First-principles data

Formula  Space group  measured  Functional  Result
cubic InZnIrNi  F-43m  -  DFT-r2SCAN  magnetization M 0.07 Bohr magnetons per atom
BaPdO3  P63mc  -  DFT-r2SCAN  shear elastic modulus 26.5 GPa; elastic modulus 70.7 GPa; Poisson's coefficient ν 0.33; density 6.42 g/cm^3; bulk modulus (K) 69.1 GPa; universal anisotropy factor AU 4.8
cubic AuCu4Ho  F-43m  -  DFT-r2SCAN  Ho-site Vzz 0.00 ×10²¹ V/m²; Cu-site Vzz -3.78 ×10²¹ V/m²; EFG asymmetry parameter η at the Cu site 0.00; absolute value of the nuclear quadrupole coupling constant of copper 20.1 MHz; max. NQR freq. (Cu) 10.1 MHz; Au-site Vzz 0.00 ×10²¹ V/m²
rhombohedral Ga2RbCsH8  R-3m  -  DFT-r2SCAN  VB1–VB2 splitting 0.00 eV
Y12Co5Te  Immm  -  DFT-r2SCAN  magnetization M 0.11 Bohr magnetons per atom
orthorhombic Pu2PdNaS4  Cmcm  -  DFT-HSE06  theoretical bandgap 0.00 eV
DyFeO3  Pnma  size of the birefringence 0.034 (orthorhombic perovskite, at 633 nm)  DFT-HSE06  electronic dielectric constant 4.98; optical index n 2.23; optical birefringence 0.052; sub-bandgap reflectance 0.145; αe 7.66 Å³ per formula unit
monoclinic MgPb2Na2O6  C2/m  -  DFT-r2SCAN  mean atomic volume 13.7 Å³ per atom
hexagonal Sb3S4  P6_3/m  -  DFT-r2SCAN  electronic DOS in a window of about ±0.4 eV centered on the Fermi energy 0.381 states/eV per atom
hexagonal Bi2RhZr6  P-62m  -  DFT-r2SCAN  nearest-neighbour bond length d(Zr–Rh) 2.68 Å; nearest-neighbour bond length d(Zr–Bi) 3.06 Å
CsCl-type InY  -  -  BLYP  electronic DOS in a window of about ±0.2 eV centered on the Fermi energy 0.622 states/eV per atom; average vF 4.275 10⁵ m/s; free-carrier plasma energy averaged over all directions 3.792 eV; orientationally averaged ρλ figure of merit 20.54 10⁻¹⁶ Ω m²
orthorhombic Al2Se3 (dialuminum triselenide)  Imm2  -  r²SCAN+rVV10  VB1–VB2 splitting 1.33 eV